Calculated properties

* BaRhAs in P2₁3: r2SCAN conventional cell volume (12 atoms) 299.3 Å³, volume per atom 24.94 Å³